First-principles data

NiSiGe (space group Pmn21) by PBEsol+DMFT -> Sommerfeld parameter γ 2.595 mJ/(mol K²)
Ir5Pd (space group #123) by PBEsol+DMFT -> Sommerfeld parameter γ 14.472 mJ/(mol K²)
VMo2CrN4 (11-20) surface (space group #156), 4.2 Å thick by PBEsol+DMFT -> Sommerfeld parameter γ 15.528 mJ/(mol K²)
VNi7 (space group I4/mmm) by PBEsol+DMFT -> Sommerfeld parameter γ 27.776 mJ/(mol K²)